Calculated properties

SrCa3Ir2Ag2N2 [Pmma] was studied in PET-MAD-S 1.6 (machine-learned potential), where its cell volume equals 409.7 Å³ and its number of formula units Z equals 2.